crystal, space group, method, result
SrAl3Si, #107, DFT-r2SCAN, cell volume (Z = 2) 212.4 Å³; volume per atom 21.24 Å³
Pd5B, #12, DFT-r2SCAN, cell volume 333.1 Å³; number of atoms in the cell 24
MgHf3P4, #221, DFT-PBEsol, cell volume 141.4 Å³; number of formula units Z 1
Cd4STe3, Cm, DFT-r2SCAN, cell volume (16 atoms) 520.5 Å³; volume per atom 32.53 Å³
Ca2Pd2CoNiP4, #21, PET-OMat-S (machine-learned potential), cell volume (Z = 2) 313.2 Å³
ordered CaSnSb0.5P0.5, #99, mBEEF, cell volume (6 atoms) 174.8 Å³
In2Ga3AlAsP5, #1, DFT (LDA), cell volume 261.0 Å³; number of formula units Z 1
ordered PbZr0.5Ti0.5O3, #25, LDA+U, cell volume (10 atoms) 131.6 Å³; volume per atom 13.16 Å³
Cs3AsTe4, #62, r²SCANh, cell volume (Z = 4) 1506 Å³; volume per atom 47.06 Å³
ZrTiGe2N5, #63, DFT-r2SCAN, cell volume (Z = 4) 366.5 Å³
MgSiP2, #166, DFT-PBE, cell volume (hexagonal axes) 203.9 Å³; number of atoms in the cell 12
CaLaPd2In4, #38, DFT-r2SCAN, cell volume (16 atoms) 373.0 Å³
defect chalcopyrite HgIn2Te4, #82, MACE-MPA-0+D3(BJ) (machine-learned potential), cell volume 487.4 Å³; number of atoms in the cell 14
V5NbC2N4, #38, MACE-MPA-0 (machine-learned potential), cell volume 233.2 Å³; number of atoms in the cell 24
MnGa2Al6, P-62m, DFT-PBEsol, cell volume (Z = 1) 139.1 Å³
cubic perovskite CsCdBr3, -, PBE+D3(BJ), cell volume 170.4 Å³; number of formula units Z 1
Ag6SbAsO8, #195, mBEEF, cell volume (Z = 1) 251.4 Å³; volume per atom 15.71 Å³
BaTa24Re10Ge4, #123, r²SCAN+rVV10, cell volume 697.3 Å³; number of formula units Z 1
HfSnGeSiS8, P2, MACE-MPA-0 (machine-learned potential), cell volume (24 atoms) 507.2 Å³; volume per atom 21.14 Å³
AlB3N4, P-4m2, GFN1-xTB (tight binding), cell volume 57.43 Å³; number of atoms in the cell 8
Pb3HgSn2Te6, Amm2, PET-OMAD-S (machine-learned potential), cell volume (Z = 2) 758.4 Å³
In2BiSb, #99, OFR2, cell volume (Z = 1) 116.2 Å³
Hf2Ni2Zn, #127, DFT-r2SCAN, cell volume (10 atoms) 156.2 Å³
CoNi3Ag2Sn2, #6, DFT-PBE, cell volume (Z = 1) 120.8 Å³